Computed values

revPBE+D3(BJ) run on AuCuIn₂ [#164] finished: unit cell volume (4 atoms) = 80.17 Å³, volume per atom = 20.04 Å³
SevenNet-0 (machine-learned potential) run on stannite CuMn₂InSe₄ finished: volume of the unit cell = 410.3 Å³, number of atoms in the cell = 16, volume per atom = 25.64 Å³
r2SCAN run on Hg₂Zn₃Se₄Te [#160] finished: volume of the unit cell (hexagonal axes) = 797.8 Å³, number of atoms in the cell = 30
r2SCAN run on PtCuAl6 [P4/mmm] finished: conventional cell volume = 118.0 Å³, number of formula units Z = 1
HSEsol+SOC run on Nb4TaC5 [I4/m] finished: cell volume = 217.5 Å³, number of formula units Z = 2
PET-OMAD-S (machine-learned potential) run on SnHg2Zn2S5 [C2221] finished: volume of the conventional unit cell = 955.0 Å³, number of atoms in the cell = 40
SevenNet-l3i5 (machine-learned potential) run on CoNiCu4 [R-3m] finished: unit cell volume (hexagonal axes, Z = 3) = 243.4 Å³, volume per atom = 13.52 Å³
WC run on ordered Sn₀.₅Ge₀.₅C [#115] finished: unit-cell volume = 55.49 Å³, number of atoms in the cell = 4, volume per atom = 13.87 Å³